Calculated properties

rev-vdW-DF2 gives α-molybdenum diboride [P6/mmm, #191] a unit cell volume of 26.50 Å³ and a number of formula units Z of 1.

r2SCAN+rVV10 gives RbK2AgBr5 [Cmc21] a unit-cell volume of 1184 Å³ and a number of atoms in the cell of 36.

r2SCAN predicts that Ge5C [P-6m2] has a volume of the unit cell of 229.5 Å³ and a number of atoms in the cell of 12.

PBEsol predicts that BaCoSiO6 [P312, #149] (remark: not the ground state) has a unit cell volume of 114.6 Å³ and a number of atoms in the cell of 9.

r2SCAN gives Nb3W2Mo [Imma, #74] a volume of the unit cell of 402.2 Å³ and a number of atoms in the cell of 24.

PBE predicts that BaIn2SnS6 [C2/m] has a unit cell volume (Z = 2) of 567.4 Å³.

r2SCAN gives Fe8P [P63/mmc] a cell volume of 210.4 Å³, a number of atoms in the cell of 18 and a volume per atom of 11.69 Å³.

PET-OMAD-S (machine-learned potential) gives Li4B4TeSSe6 [P1, #1] a unit cell volume (16 atoms) of 280.5 Å³.